First-principles data

MgNiO2 (P3m1, no. 156) by MACE-MPA-0 (machine-learned potential) → cell volume V 116.5 Å³, number of formula units Z 3, volume per atom 9.705 Å³